First-principles data

- Au4 Mo1 [I4/m, no. 87]: r2SCAN meta-GGA density 17.21 g/cm³, mean distance to the nearest neighbour 2.843 Å, lattice constant a 6.426 Å, lattice constant c 4.130 Å, mean distance from the Au site to its 12 nearest neighbours 2.893 Å
- ordered Hf₀.₅Ti₀.₅NbSi₄ [P2, no. 3]: SevenNet-0 (machine-learned potential) energy of formation -0.56 eV per atom
- Cs1 Gd1 O12 P4 [P2₁/c, no. 14], at 600 K: r2SCAN meta-GGA cubic forces at classical thermal displacements percent of harmonic 19, four phonon percent of heat carrying phonons scattering 28, tunnelling percent of conductivity 57
- LiTaO2 [Cm]: r2SCANh calculated least direct gap 1.72 eV, density 9.34 g/cm³, energy above competing phases 232 meV/atom
- As2 Nb1 Ni1 [Pnma, no. 62]: r2SCAN meta-GGA quadrupole coupling size (Ni) 10.9 MHz, highest NQR line (Ni) 5.66 MHz
- B9C2N9 [R3m]: r2SCAN meta-GGA calculated band gap 4.29 eV
- Al2 S6 Si1 Sr1 [C2/c, no. 15]: r2SCAN+rVV10 distance to the next valence band 0.48 eV
- orthorhombic calcium metagermanate perovskite: time-dependent r2SCAN main peak of electron energy loss by TDDFT 35.3 eV
- HfZn2Ge2 [Cmcm]: HSE06 hybrid DFT calculated band gap 0.00 eV
- Sc2Au4Al3 [Cmce]: r2SCAN meta-GGA plasma frequency 3.07 eV, rms Fermi velocity 4.23 ×10⁵ m/s, resistivity times mean free path 24.0 ×10⁻¹⁶ Ω m², lowest plasma frequency 2.29 eV, highest plasma frequency 3.97 eV, resistivity times mean free path along best axis 15.6 ×10⁻¹⁶ Ω m²
- C2 Hf2 Ti1 W3 [P3m1, no. 156], +0.75% biaxial strain in the (0001) plane: DFT (PBEsol) volume 14.8 Å³ per atom
- Cd1 Na2 S2 Se2 Si1 [Fmm2, no. 42]: HSE06 hybrid DFT lowest optical phonon at the zone centre (negative if imaginary) 50.17 cm⁻¹
- ordered Hg₀.₅Cd₀.₅Te [I-42d, no. 122]: the study of doping limits (r2SCAN, against HSE06's band edges) p-type doping limit above the valence-band top -0.25 eV, n-type doping limit below the conduction-band bottom -0.44 eV
- P42/mnm SnO2(100) on P21/c Ca3WO6(10-1): r2SCAN+rVV10 with HSE06 band edges valence offset (film less substrate) 0.498 eV, conduction offset (film less substrate) -1.27 eV
- a-Al–Hf–O (25 at.% Al, 12.5 at.% Hf and 62.5 at.% O), W dopant on a Hf site, mean over sites, Fermi level at the valence band's top, against bcc W and hcp Hf: r2SCAN meta-GGA (remark: the same calculation in HSE06 failed its lab check; a learned potential made the glass) formation energy (charge +2) 1.70 eV, formation energy (charge +1) 3.62 eV, formation energy (charge 0) 6.40 eV, formation energy (charge -1) 10.23 eV
- B1 Cl2 O3 Rb1 Zn2 [R32, no. 155]: r2SCAN meta-GGA elastic constant (C11) 94.3 GPa, elastic constant (C12) 38.8 GPa, elastic constant (C13) 20.5 GPa, elastic constant (C33) 28.8 GPa, elastic constant (C44) 7.1 GPa, elastic constant (C14) 3.9 GPa